Rb2SBr6 (Fm-3m, no. 225) was studied in r2SCAN+rVV10, where its C11 equals 27.1 GPa, its C12 equals 14.0 GPa and its C44 equals 13.2 GPa.

Zr4GeC3 (P63/mmc) was studied in r²SCAN, where its C11 equals 358 GPa, its C12 equals 96.1 GPa, its C13 equals 103 GPa, its C33 equals 323 GPa and its C44 equals 133 GPa.

CoLu2B6 (Pbam, no. 55) was studied in r²SCAN, where its C11 equals 493 GPa, its C12 equals 74.1 GPa, its C13 equals 74.2 GPa, its C22 equals 504 GPa, its C23 equals 65.2 GPa and its C33 equals 353 GPa.

InMgCa2 (P4/mmm, no. 123) was studied in r²SCAN, where its C11 equals 77.4 GPa, its C12 equals -3.9 GPa, its C13 equals 24.4 GPa, its C33 equals 49.6 GPa, its C44 equals 38.2 GPa and its C66 equals 10.3 GPa.

Rh2BaAsP (Cmcm, no. 63) was studied in r²SCAN, where its C44 equals 33.6 GPa, its C55 equals 50.8 GPa and its C66 equals 27.9 GPa.

FeIn(BO3)2 (R-3) was studied in r2SCAN+U, where its C11 equals 371 GPa, its C12 equals 146 GPa, its C13 equals 118 GPa, its C33 equals 222 GPa, its C44 equals 79.1 GPa and its C14 equals 23.8 GPa.

TaNb4C5 (Immm) was studied in r²SCAN, where its C11 equals 592 GPa, its C12 equals 132 GPa, its C13 equals 228 GPa, its C22 equals 692 GPa, its C23 equals 131 GPa and its C33 equals 593 GPa.

Within r²SCAN, GaCuLaSrO5 (Cm, no. 8) is found to have a C46 of 6.1 GPa.

Zr3Ba2O8 (C2/m, no. 12) was studied in r²SCAN, where its C44 equals 51.5 GPa, its C55 equals 51.2 GPa, its C66 equals 19.8 GPa, its C15 equals -2.3 GPa, its C25 equals -2.6 GPa and its C35 equals -19.0 GPa.

RhTe (P21/c, no. 14) was studied in r²SCAN, where its C11 equals 173 GPa, its C12 equals 86.8 GPa, its C13 equals 83.8 GPa, its C22 equals 192 GPa, its C23 equals 77.4 GPa and its C33 equals 154 GPa.

SbP5 (Cm, no. 8) was studied in r2SCAN+rVV10 and r2SCAN, where its C11 equals 43.5 GPa, its C12 equals 34.4 GPa, its C13 equals 4.7 GPa, its C22 equals 158 GPa, its C23 equals 9.2 GPa and its C33 equals 15.2 GPa.

Within r²SCAN, In2Cu2Mg (Pmmn, no. 59) is found to have a C44 of 44.5 GPa, a C55 of 46.2 GPa and a C66 of 29.7 GPa.

Within r²SCAN, PtLa4S7 (C2/m, no. 12) is found to have a C46 of -9.9 GPa.

TiNa8As4 (Fd-3m, no. 227) was studied in r²SCAN, where its C11 equals 42.9 GPa, its C12 equals 19.7 GPa and its C44 equals 18.8 GPa.

Within r2SCAN+U, CoMgP2O7 (P-1, no. 2) is found to have a C11 of 148 GPa, a C12 of 94.2 GPa, a C13 of 80.8 GPa, a C22 of 264 GPa, a C23 of 69.0 GPa and a C33 of 195 GPa.

Within r2SCAN+U, WVO4 (P-1, no. 2) is found to have a C44 of 83.2 GPa, a C55 of 106 GPa, a C66 of 130 GPa, a C14 of 5.6 GPa, a C15 of -4.7 GPa and a C16 of 10.4 GPa.

Pd2Ba3 (R-3, no. 148) was studied in r²SCAN, where its C11 equals 30.4 GPa, its C12 equals 11.1 GPa, its C13 equals 17.3 GPa, its C33 equals 41.6 GPa, its C44 equals 12.1 GPa and its C14 equals -0.4 GPa.

CeLi2Rb2Se4 (C2/m, no. 12) was studied in r2SCAN+rVV10, where its C44 equals 11.9 GPa, its C55 equals 16.6 GPa, its C66 equals 23.1 GPa, its C15 equals 0.0 GPa, its C25 equals -0.6 GPa and its C35 equals 2.6 GPa.

Within r2SCAN+rVV10, Y6Te2Se (C2/m, no. 12) is found to have a C44 of 48.7 GPa, a C55 of 31.3 GPa, a C66 of 58.1 GPa, a C15 of -5.7 GPa, a C25 of -4.1 GPa and a C35 of 9.6 GPa.

Within r²SCAN, Cu3PdY2 (Pmm2, no. 25) is found to have a C44 of 13.3 GPa, a C55 of 25.6 GPa and a C66 of 25.1 GPa.

Sr(BF4)2 (C2/m) was studied in r²SCAN, where its C11 equals 115 GPa, its C12 equals 35.5 GPa, its C13 equals 38.5 GPa, its C22 equals 106 GPa, its C23 equals 17.3 GPa and its C33 equals 65.4 GPa.

Within r²SCAN, La4Rh3Ge (Pmm2) is found to have a C11 of 94.1 GPa, a C12 of 53.1 GPa, a C13 of 78.1 GPa, a C22 of 94.3 GPa, a C23 of 72.3 GPa and a C33 of 88.6 GPa.

SnNiY2 (P21/m, no. 11) was studied in r²SCAN, where its C44 equals 47.2 GPa, its C55 equals 35.4 GPa, its C66 equals 53.2 GPa, its C15 equals 6.1 GPa, its C25 equals -5.7 GPa and its C35 equals -3.3 GPa.

Within r2SCAN+U, MnSr2Ge2O7 melilite is found to have a C11 of 121 GPa, a C12 of 73.0 GPa, a C13 of 51.3 GPa, a C33 of 130 GPa, a C44 of 25.3 GPa and a C66 of 40.2 GPa.

Within r2SCAN+rVV10, InNi2Te3 (P-3m1, no. 164) is found to have a C11 of 118 GPa, a C12 of 35.3 GPa, a C13 of 31.8 GPa, a C33 of 63.7 GPa, a C44 of 20.8 GPa and a C14 of 11.4 GPa.

PtPdV2 (P4/mmm, no. 123) was studied in r²SCAN, where its C11 equals 235 GPa, its C12 equals 153 GPa, its C13 equals 155 GPa, its C33 equals 328 GPa, its C44 equals 136 GPa and its C66 equals 174 GPa.

Within r²SCAN, Zn4Ag3Cu (P4/mmm, no. 123) is found to have a C11 of 141 GPa, a C12 of 92.7 GPa, a C13 of 109 GPa, a C33 of 115 GPa, a C44 of 68.2 GPa and a C66 of 52.0 GPa.

Within r2SCAN+rVV10, C4H9N9O5 (P-1, no. 2) is found to have a C44 of 21.9 GPa, a C55 of 7.2 GPa, a C66 of 9.2 GPa, a C14 of -0.2 GPa, a C15 of 0.3 GPa and a C16 of 0.3 GPa.

Ru3LuO9 (P21/m, no. 11) was studied in r²SCAN, where its C44 equals 63.3 GPa, its C55 equals 148 GPa, its C66 equals 78.5 GPa, its C15 equals -1.5 GPa, its C25 equals 1.4 GPa and its C35 equals 13.8 GPa.

Within r²SCAN, PdMnSb4 (P2/m, no. 10) is found to have a C44 of 28.1 GPa, a C55 of 52.6 GPa, a C66 of 42.6 GPa, a C15 of 1.1 GPa, a C25 of -2.7 GPa and a C35 of 0.2 GPa.

Within r2SCAN+rVV10, Sn4CaTe5 (I4/mmm, no. 139) is found to have a C11 of 85.1 GPa, a C12 of 46.9 GPa, a C13 of 5.2 GPa, a C33 of 123 GPa, a C44 of 14.6 GPa and a C66 of 61.9 GPa.

Within r²SCAN, Cu4Y3Ge4 (Immm, no. 71) is found to have a C44 of 66.8 GPa, a C55 of 71.1 GPa and a C66 of 89.9 GPa.